ZnAlAsSe [P3m1], temperature: 300 by Boltzmann equation in r²SCAN+rVV10 -> average κ_lat (r2SCAN+vdW, 300 K) 15.8 W/(m K), smallest eigenvalue of the κ_L tensor at 300 K (r2SCAN-BTE) 9.98 W/(m K), anisotropy factor κ_lat(max)/κ_lat(min) at T = 300 K from the BTE with the r2SCAN meta-GGA 1.88, mean ratio of phonon line width to phonon frequency at 300 K (DFT-BTE, r2SCAN) 0.69 %, fraction of the phonon thermal conductivity carried by interband tunneling at 300 K (r2SCAN BTE) 0.86 %
Cd2Ge2AsP3 [C2], temperature: 300 by Boltzmann equation in r²SCAN+rVV10 -> average κ_lat (r2SCAN+vdW, 300 K) 10.23 W/(m K), smallest eigenvalue of the κ_L tensor at 300 K (r2SCAN-BTE) 9.65 W/(m K), anisotropy factor κ_lat(max)/κ_lat(min) at T = 300 K from the BTE with the r2SCAN meta-GGA 1.13, mean ratio of phonon line width to phonon frequency at 300 K (DFT-BTE, r2SCAN) 0.84 %, fraction of the phonon thermal conductivity carried by interband tunneling at 300 K (r2SCAN BTE) 0.51 %